Simulation summary

At the DFT-PBEsol level, the zirconium tungsten titanium carbide ZrW$_2$TiC$_4$ in C2/m shows a cell volume (16 atoms) of 171.3 Å³ and a volume per atom of 10.71 Å³.
According to DFT-r2SCAN, Pd$_6$GaBi intermetallic in P4/mmm has a cell volume (Z = 1) of 127.2 Å³ and a volume per atom of 15.90 Å³.
At the r2SCAN+D3(BJ) level, GaSH in P1 shows a cell volume (Z = 2) of 111.9 Å³.
According to DFT-r2SCAN, the scandium aluminum gallium nitride Sc$_3$AlGaN$_5$ in Imm2 has a cell volume of 210.6 Å³ and a number of formula units Z of 2.